DFT results

Cu$_2$MoSe$_4$ (I-42m, No. 121) by r2SCAN + spin-orbit coupling (remark: The undoped crystal's own electrons and holes change the coefficient by 10 μV/K or more up to 10¹⁸ per cm³ at 900 K, and the second set's often at heavier doping and lower temperature too. Those values hang on the gap, and on giving electrons and holes the same relaxation time. r2SCAN usually makes a gap too narrow. HSE06 gives these bands a gap of 1.51 eV) → undoped Seebeck coefficient (600 K) 321 μV/K, undoped Seebeck coefficient (900 K) 270 μV/K
C$_{13}$H$_{14}$N$_2$O$_4$ (P-1, No. 2) by r2SCAN+rVV10 → energy above hull 232 meV/atom, cohesive energy 4.91 eV/atom, density 1.42 g/cm³
perovskite EuPdH$_3$(100), terminated by PdH$_2$ over EuH by DFT-r2SCAN → work function 4.76 eV
TaW$_3$Ni$_2$ (Fmm2, No. 42) by PBEsol+SOC → density of states within about 0.2 eV of the Fermi level 0.934 states/eV per atom
Ag$_3$Sc$_3$ZrS$_8$ (R-3m, No. 166) by DFT-r2SCAN → electron Frohlich coupling 2.05, electron polaron binding 66 meV, electron polaron mass 1.6 m_e, mean longitudinal polar phonon 31 meV
Rb$_6$ScSe$_4$ (P6$_3$mc, No. 186) by r2SCAN+rVV10 → electrons outside the atoms per formula unit 0.23
LaZn$_{11}$Ge (C2/m, No. 12) by DFT-r2SCAN → formation energy -0.16 eV per atom
Y$_2$Ir$_3$Ge$_5$ (Cmc2$_1$, No. 36) by DFT-r2SCAN → states at the Fermi level 0.36 per eV per atom
CoPtO$_3$ (Cmmm, No. 65) by DFT-PBEsol → reflectance at 589 nm 38.64 %, refractive index at 589 nm 2.915, extinction coefficient at 589 nm 1.917, refractive index at 193 nm 1.804, extinction coefficient at 193 nm 1.525
FeRuSb$_6$ (C2/m, No. 12) by r2SCAN+rVV10 → mean Bader charge (Fe) 0.16 e, mean Bader charge (Ru) -0.50 e, mean Bader charge (Sb) 0.06 e
FeCo$_3$Ge (Cmcm, No. 63) by DFT-r2SCAN → shear modulus 97 GPa
Zr$_6$PtSb$_2$ (P-62m, No. 189) by DFT-r2SCAN → unscreened plasma energy of free electrons 3.22 eV, least unscreened plasma energy over polarisations 1.82 eV, lowest plasmon 17.14 eV, sunlight absorbed by an opaque piece 44 %, daylight through a 10 nm film 23 %, width of hyperbolic range 0.00 eV
MgZrCo2Ni2 (Imm2), 1 + 1 superlattice by DFT-HSE06 (remark: doubtful: the cells may be in different spin or electronic states, so their differences needn't come from the stated change) → density of states within about 0.4 eV of the Fermi level 0.331 states/eV per atom, spin polarisation near the Fermi level 17.91 %, largest spin moment on one atom 1.936 μB
Mn(CO$_3$)$_2$ (P2$_1$/c, No. 14) by r2SCAN+U → hole mass (at 9° from c) 1.9 m_e, hole mass (along b) 5.1 m_e, hole mass (at 9° from the normal to the bc plane) 11 m_e
SrFeOS (P21/m) by DFT-r2SCAN → bulk modulus 75 GPa
CaMgRuH$_6$ (F-43m, No. 216) by DFT-r2SCAN → r2SCAN gap without the coupling 3.10 eV
Pb$_4$MgSe$_2$Te$_3$ (I4mm, No. 107) by HISS → calculated band gap 1.02 eV
CrRu$_3$ (Pm-3m, No. 221) by DFT-r2SCAN → formation energy 0.19 eV per atom
KTP-type KSnO(PO$_4$), point defect C$_{O}$, Wyckoff site 4a, x = 0.11, y = 0.82, z = 0.53 by r2SCAN with HSE06 band edges → transition level above valence band (+2/+1) 1.91 eV, transition level below conduction band (+2/+1) 3.27 eV, transition level above valence band (-1/-2) 4.94 eV, transition level below conduction band (-1/-2) 0.24 eV
PdPt$_3$Ge$_2$ (Pmc2$_1$, No. 26) by DFT-r2SCAN → nearest neighbours (Pt–Ge) 2.40 Å, nearest neighbours (Pd–Ge) 2.53 Å
V4O7 (P-1) by DFT-r2SCAN → magnetisation 0.64 T, spin polarisation at Fermi level 100 %
Cs2SrCaAs2 (P-4m2) by r2SCAN+rVV10 → energy above hull 12 meV/atom, cohesive energy 3.01 eV/atom, density 3.92 g/cm³
Ba$_3$Al(BO$_3$)$_3$ (R-3, No. 148), point defect B$_{Al}$, Wyckoff site 3a, x = 0, y = 0, z = 0 by r2SCAN with HSE06 band edges (remark: further charges may be stable) → unpaired electrons (charge 0) 0.00, unpaired electrons (charge -1) 1, unpaired electrons (charge -2) 0.00, unpaired electrons (charge -3) 1
Ba$_6$TeSe$_5$ (C2/m, No. 12), T/K = 600 by r2SCAN+rVV10 → lattice thermal conductivity 2.3 W/(m K), isotopically pure lattice thermal conductivity 2.3 W/(m K), lattice thermal conductivity in 100 nm grains 1.8 W/(m K), lattice thermal diffusivity 2.0 mm²/s, isochoric heat capacity 1.11 MJ/(m³ K), heat capacity weighted anharmonic linewidth percent of frequency 2.9